Simulation summary

With r2SCAN, we obtain for Ti4GaSi7 (I-4m2) a reflectance (450 nm) of 51 %, a reflectance (550 nm) of 53 %, a reflectance (633 nm) of 53 % and a reflectance (650 nm) of 53 %.

Calculations on an a-Al₀.₆Si₀.₄O₀.₃₈N₀.₈₈/GaN stack with r2SCAN with hybrid band edges (remark: a learned potential made the glass; this method failed a lab check: barrier for electrons) yield an electron barrier of 1.89 eV.

Calculations on monoclinic Ca₂RuOsO₆ (P2₁/m) with r2SCAN yield a field gradient Vzz (Ru) of 2.62 ×10²¹ V/m², a quadrupole coupling size (Ru) of 29.1 MHz and a highest NQR line (Ru) of 8.46 MHz.

Calculations on rhombohedral ordered Ga₀.₅Al₀.₅Sb (R3m) with r2SCAN+rVV10 yield an elastic constant (C11) of 107 GPa, an elastic constant (C12) of 34.5 GPa, an elastic constant (C13) of 28.3 GPa, an elastic constant (C33) of 113 GPa, an elastic constant (C44) of 29.6 GPa and an elastic constant (C14) of -8.9 GPa.

Calculations on orthorhombic CuInHfSe₄ (Imma) with r2SCAN yield a volume of 23.8 Å³ per atom.

Calculations on Cr2(NH3)6(NH2)3I3 (P63/mmc) with r2SCAN+rVV10 yield a field gradient Vzz (Cr) of -1.41 ×10²¹ V/m², a field gradient's asymmetry (Cr) of 0.00, a quadrupole coupling size (Cr) of 5.12 MHz and a highest NQR line (Cr) of 2.56 MHz.

Calculations on antisite strontium on the zinc sublattice (SrZn) in orthorhombic Sr₂ZnP₂ (Cmc2₁) (under the most favorable growth conditions for the defect) with r2SCAN+rVV10 with HSE06 band edges yield a formation energy with Fermi level in mid gap of 1.31 eV.

Calculations on a (110) slab of tetragonal Al₂TeSe₂ (I4₁md) with r2SCAN+rVV10 yield a surface ionization energy of 5.61 eV.

With r2SCAN+rVV10, we obtain for monoclinic Pt₃GeSe₅ (Pm) a theoretical band gap of 0.00 eV.

With HSE06, we obtain for Sr2BiScO6 (P21/c) a theoretical least direct gap of 3.80 eV, a theoretical band gap with spin-orbit coupling of 3.73 eV and a theoretical least direct gap with spin-orbit coupling of 3.84 eV.

With r2SCAN, we obtain for trigonal La₂AgGa₃ (P3m1) a volume of 24.1 Å³ per atom.

With r2SCAN, we obtain for Ti12InGa3 (Pmmm) a states at the Fermi level per eV per atom of its element (Ti 3d) of 1.02, a states at the Fermi level per eV per atom of its element (In 5s) of 0.020, a states at the Fermi level per eV per atom of its element (In 5p) of 0.32, a states at the Fermi level per eV per atom of its element (Ga 4s) of 0.019 and a states at the Fermi level per eV per atom of its element (Ga 4p) of 0.24.